DFT results

1. cubic HfMnNi6 intermetallic [Fm-3m]: DFT-r2SCAN total magnetic moment 5.49 μB per formula unit
2. rhombohedral Mn4STe3 [R3m]: DFT-r2SCAN (remark: not the ground state) magnetic moment per formula unit 20.0 μB
3. trigonal dysprosium manganese oxide (DyMn2O6) [P-31m]: DFT-PBEsol (remark: not the ground state) total spin moment 10.45 μB/formula unit
4. orthorhombic Ba2Pd intermetallic [Pnma]: r²SCAN+rVV10 total spin moment 0.00 μB per formula unit
5. MnInAl [Pmmm]: DFT-HSE06 total spin moment 0.00 μB/formula unit
6. tetragonal zirconium vanadium cobalt silicide (ZrVCoSi2) [I-4m2]: DFT-r2SCAN (remark: another spin order may be lower) magnetic moment 2.61 μB/formula unit
7. Cs2NiPdCoS4 [C2/m]: N12 (remark: another spin order may be lower) net magnetic moment 1.00 μB/formula unit
8. orthorhombic MgGeO3 [Pnma]: r²SCAN+rVV10 total magnetic moment 0.00 μB per formula unit
9. tetragonal ZrCuSn2 intermetallic [P4/nmm]: DFT-PBEsol magnetic moment per formula unit 0.00 μB
10. triclinic AlTlSi2S6 [P1]: r²SCAN+rVV10 magnetic moment per formula unit 0.00 μB
11. hexagonal PrMnCo4 intermetallic [P-6m2]: DFT-r2SCAN (remark: 4f moments left out) magnetic moment 9.5 μB/formula unit
12. monoclinic SnCoNiCuS4 [P21]: r²SCAN+rVV10 magnetic moment 0.00 μB per formula unit
13. triclinic Na4Fe(As3O9)2·4H2O [P-1]: r²SCAN+U (remark: the magnetic order is undecided) total spin moment per formula unit 4.00 μB
14. SO2 [Aea2]: rev-vdW-DF2 total magnetic moment 0.00 μB per formula unit
15. orthorhombic lithium gold telluride (Li3AuTe2) [Ibam]: r²SCAN+rVV10 total spin moment 0.00 μB/formula unit
16. triclinic calcium yttrium vanadium oxide (Ca2YV3O8) [P-1]: DFT-r2SCAN (remark: another spin order may be lower) total magnetic moment 6.01 μB per formula unit